- AlRhRu4Mo2 (R-3m): r2SCAN+SOC unit cell volume (hexagonal axes) 339.8 Å³, number of atoms in the cell 24
- hexagonal sodium bismuthide (P6_3/mmc): DFT-PBEsol volume of the unit cell (Z = 2) 243.9 Å³
- TiGaO3F (P4/m): DFT-r2SCAN cell volume V (Z = 4) 307.9 Å³
- Cu3TaS2Te2 (Cmm2): DFT-PBE unit cell volume 388.2 Å³, number of formula units Z 2
- antifluorite sodium selenide: PET-OMAD-S (machine-learned potential) unit cell volume (12 atoms) 312.0 Å³, volume per atom 26.00 Å³
- silver subfluoride (Ag2F): PW91 cell volume V 46.25 Å³, number of atoms in the cell 3
- NiZr6Te2 (P-62m): DFT-r2SCAN unit cell volume 191.3 Å³, number of atoms in the cell 9
- InScN2 (P4/mmm): MS2 unit cell volume 47.98 Å³, number of formula units Z 1
- NaGeSbO5 (C2/c): DFT-r2SCAN cell volume 395.8 Å³, number of atoms in the cell 32
- AlMg (P4/mmm): EAM (force field) unit-cell volume 37.74 Å³, number of formula units Z 1
- Mn2TlS2 (I4/mmm): rev-vdW-DF2 unit cell volume (10 atoms) 177.2 Å³
- AgPdTi2 (Fm-3m): vdW-DF2 volume of the conventional unit cell (Z = 4) 288.8 Å³, volume per atom 18.05 Å³